CuCa2LiH6 (space group No. 225)
functional: DFT-r2SCAN
electrons per atom (filled shells, Cu 3d): 9.8
band centre from the valence band top (filled shells, Cu 3d): -3.90 eV
electrons per atom (filled shells, H 1s): 1.6
band centre from the valence band top (filled shells, H 1s): -5.61 eV

Cu2Te2Se (space group No. 2)
functional: DFT-r2SCAN
electrons per atom (filled shells, Se 4p): 4.6
band centre from the Fermi level (filled shells, Se 4p): -3.70 eV

C5H5CuIN3O (space group No. 15)
functional: r²SCAN+rVV10
electrons per atom (filled shells, N 2p): 3.5
band centre from the valence band top (filled shells, N 2p): -6.47 eV
electrons per atom (filled shells, H 1s): 0.6
band centre from the valence band top (filled shells, H 1s): -8.30 eV
electrons per atom (filled shells, I 5p): 5.5
band centre from the valence band top (filled shells, I 5p): -3.14 eV

AlGa5In (space group No. 123)
functional: DFT-r2SCAN
electrons per atom (filled shells, In 5s): 1.1
band centre from the Fermi level (filled shells, In 5s): -4.87 eV
electrons per atom (filled shells, In 5p): 1.7
band centre from the Fermi level (filled shells, In 5p): -3.78 eV
electrons per atom (filled shells, Ga 4s): 1.2
band centre from the Fermi level (filled shells, Ga 4s): -5.50 eV